First-principles data

* Fr2KYbCl6 (Fm-3m): r2SCAN+rVV10 energy above hull 0.0 meV/atom, density 4.31 g/cm³, formation energy with spin-orbit coupling -2.428 eV/atom
* RbNaAsS3 (C2/m): r2SCAN+rVV10 energy above hull 69 meV/atom, cohesive energy 3.23 eV/atom, density 2.70 g/cm³
* Ba2Ir3SbO12 (C2): r2SCAN energy above hull 72 meV/atom, cohesive energy 4.97 eV/atom, density 7.59 g/cm³, formation energy with spin-orbit coupling -1.537 eV/atom
* Tl2MnSnTe4 (I-42m): r2SCAN+rVV10 energy above hull 0.0 meV/atom, cohesive energy 3.09 eV/atom, density 7.07 g/cm³, formation energy with spin-orbit coupling -0.349 eV/atom
* AgMnCrCl6 (P-31c): r2SCAN+U energy above hull 9 meV/atom, density 3.49 g/cm³
* Ag2CdBr2Cl2 (Pmn21): r2SCAN+rVV10 energy above hull 100 meV/atom, cohesive energy 2.65 eV/atom, density 4.79 g/cm³
* half-Heusler ZrRhBi: r2SCAN energy above hull 0.0 meV/atom, cohesive energy 5.31 eV/atom, density 10.19 g/cm³, formation energy with spin-orbit coupling -0.789 eV/atom
* KIO2Cl2 (Cmcm): r2SCAN+rVV10 energy above hull 56 meV/atom, cohesive energy 2.70 eV/atom, density 2.96 g/cm³, formation energy with spin-orbit coupling -0.912 eV/atom